First-principles data

* Ge0.875Sn0.125/Ge on Ge(001): HSE06 + spin-orbit coupling computed second layer's gap 0.716 eV